Calculated properties

crystal & symmetry & system & functional & result \\
\hline
tetragonal Ni$_5$ZrSc$_4$ & P4/mmm & - & r²SCAN & scandium 3d density of states at the Fermi energy per eV per scandium atom 0.58; zirconium 4d density of states at the Fermi energy per eV per zirconium atom 0.85; nickel 3d density of states at the Fermi energy per eV per nickel atom 0.49 \\
quaternary Heusler AlCoFeTa & - & - & r²SCAN & net magnetization 0.00 μB per atom \\
NH4Fe(HAsO4)2 & P-1 & - & r2SCAN+U & per-atom electron population of the occupied As(4s) states 0.5; As 4s-band center vs. VBM (occupied states) -9.33 eV; per-atom electron population of the occupied As(4p) states 1.2; As 4p-band center vs. VBM (occupied states) -5.27 eV; per-atom electron population of the occupied O(2p) states 5.0; O 2p-band center vs. VBM (occupied states) -3.03 eV \\
orthorhombic Al$_2$InN$_3$ & Cmc2$_1$ & - & DD-r2SCANH with spin-orbit coupling & difference between the lowest direct and fundamental band gaps (E$_{dir}$ − E$_g$) in DD-r2SCANH 0.00 eV \\
Na2MgCl4 & Pbam & (100) surface, ending in Cl over Cl and Na, from the bulk band edges & r²SCAN & conduction band minimum below the vacuum level 2.02 eV \\
orthorhombic Mo$_2$W$_3$V & Cmmm & - & r²SCAN & minimum V–W interatomic distance 2.68 angstrom; minimum W–Mo interatomic distance 2.68 angstrom; minimum Mo–Mo interatomic distance 2.72 angstrom \\
tetragonal Cd$_3$Mg$_2$O$_5$ & I4/mmm & - & HSE06 & calculated minimum direct band gap 2.971 eV \\
rhombohedral Au$_2$SbAs & R$\bar{3}$m & - & HSE06 & calculated SOC-corrected band gap 0.00 eV \\